1. Ag2CuRbSeTe in Cm, No. 8: LDA longitudinal speed of sound in a polycrystal 2.515 km/s, transverse speed of sound in a polycrystal 1.425 km/s, elastic Debye temperature 154.2 K
2. HgAl2Po4 in I-4: r2SCAN+rVV10 shifted to the HSE06 gap calculated onset above band gap 0.06 eV, onset of direct absorption at 10 per μm 1.93 eV, direct absorption at 589 nm 16 per μm, efficiency of an ideal solar cell 0.5 μm thick by direct absorption 26.2 %
3. Bi2O6U in Immm, No. 71: HSE06 calculated least direct gap 2.29 eV
4. B2CaO6Zr in R-3, No. 148: r²SCAN field gradient Vzz (Ca) -1.26 ×10²¹ V/m², field gradient's asymmetry (Ca) 0.00, quadrupole coupling size (Ca) 1.25 MHz, highest NQR line (Ca) 0.267 MHz, field gradient Vzz (Zr) -3.42 ×10²¹ V/m², field gradient's asymmetry (Zr) 0.00